Calculations on HfOsBe in P-62m with r²SCAN yield a unit-cell volume of 135.8 Å³ and a number of formula units Z of 3.
With GGA-PBE, we obtain for In5GaP2Sb4 in Cm a unit cell volume of 765.9 Å³ and a number of atoms in the cell of 24.
With vdW-DF-cx, we obtain for NdOsBr in P-3m1 a conventional cell volume of 166.1 Å³, a number of formula units Z of 2 and a volume per atom of 27.69 Å³.
With r²SCAN, we obtain for YZnGaO4 in R3m a unit cell volume (hexagonal axes) of 258.1 Å³, a number of atoms in the cell of 21 and a volume per atom of 12.29 Å³.
With GGA-PBE, we obtain for Mg3ZnO4 in I4/mmm a volume of the unit cell (16 atoms) of 155.9 Å³ and a volume per atom of 9.741 Å³.
Calculations on MgHAsO4 in P2/c with r²SCAN+D3 yield a conventional cell volume of 117.7 Å³, a number of atoms in the cell of 14 and a volume per atom of 8.410 Å³.
With r²SCAN+D4, we obtain for SiNCl in Pmmn a conventional cell volume of 83.82 Å³ and a number of atoms in the cell of 6.
Calculations on Hf2Mo5N7 in C2/m with GGA-PBE yield a cell volume of 304.5 Å³ and a number of formula units Z of 2.
Calculations on Ti2Nb3C in C2/m with r²SCAN yield a cell volume V (Z = 2) of 186.6 Å³ and a volume per atom of 15.55 Å³.
With r²SCAN, we obtain for CoAg2SnSe4 in I-4 (remark: not the ground state) a volume of the conventional unit cell (Z = 2) of 413.9 Å³.
With BEEF-vdW, we obtain for Co6NiTa2V2 in P3m1 a unit-cell volume of 139.4 Å³, a number of atoms in the cell of 11 and a volume per atom of 12.68 Å³.
With HISS, we obtain for Nb2Ru in P-3m1 a cell volume of 96.36 Å³ and a number of formula units Z of 2.
With r²SCAN, we obtain for Na2NbPN4 in I-4 a cell volume of 216.0 Å³ and a number of formula units Z of 2.
With GGA-PBE, we obtain for K2TaBiO6 in P4/mmm a conventional cell volume of 142.0 Å³ and a number of atoms in the cell of 10.
Calculations on Cs3Na2Cl3IBr in I-4m2 with PET-MAD-S 1.6 (machine-learned potential) yield a volume of the conventional unit cell of 820.6 Å³ and a number of formula units Z of 2.
With LAK, we obtain for L12 ScAl3 a cell volume V (Z = 1) of 68.85 Å³ and a volume per atom of 17.21 Å³.